DFT results

| Crystal | Space group | Functional | Result |
|---|---|---|---|
| La2CoF8 | C2/m | r2SCAN+U | calculated smallest direct band-gap energy E$_{g}$,dir 3.89 eV |
| Cl4 I2 K2 U1 | No. 12 | r2SCAN+U | calculated smallest direct band-gap energy E$_{g}$,dir 1.59 eV; calculated E$_{g}$^SOC 1.43 eV |
| orthorhombic NaMoH$_{2}$F$_{8}$ | Cccm | r2SCAN+U | calculated smallest direct band-gap energy E$_{g}$,dir 1.79 eV |
| monoclinic CuGa$_{3}$As$_{2}$Te$_{2}$ | C2 | HSE06 hybrid DFT | calculated smallest direct band-gap energy E$_{g}$,dir 0.93 eV |
| tetragonal BaCu$_{2}$O$_{4}$ | I4$_{1}$/a | HSE06 hybrid DFT | calculated smallest direct band-gap energy E$_{g}$,dir 2.25 eV; calculated E$_{g}$^SOC 2.23 eV |
| triclinic C$_{5}$H$_{4}$BaN$_{2}$O$_{5}$ | P$\bar{1}$ | r2SCAN+rVV10 | calculated smallest direct band-gap energy E$_{g}$,dir 3.99 eV |
| cubic ordered Sr$_{0.25}$Ca$_{0.75}$O | Pm$\bar{3}$m | HSE06 hybrid DFT | calculated smallest direct band-gap energy E$_{g}$,dir 5.02 eV; calculated E$_{g}$^SOC 4.98 eV |
| K5Co2O4 | P-1 | r2SCAN meta-GGA | calculated smallest direct band-gap energy E$_{g}$,dir 0.80 eV |
| tetragonal CsBa$_{3}$(CN$_{2}$)(N$_{3}$)F$_{4}$ | P$\bar{4}$2$_{1}$m | HSE06 hybrid DFT | calculated smallest direct band-gap energy E$_{g}$,dir 4.08 eV |
| KTlAg2Cl6 | R3 | HSE06 hybrid DFT | calculated smallest direct band-gap energy E$_{g}$,dir 1.93 eV; calculated E$_{g}$^SOC 1.91 eV; calculated minimum direct band gap with spin-orbit coupling 1.91 eV |
| BaMnP2O7 | P-1 | HSE06 hybrid DFT | calculated smallest direct band-gap energy E$_{g}$,dir 5.61 eV |
| trigonal (SF$_{3}$)(BF$_{4}$) | P$\bar{3}$ | HSE06+D3 | calculated smallest direct band-gap energy E$_{g}$,dir 7.41 eV; density 2.19 g/cm^3; energy relative to competing phases 28 meV/atom |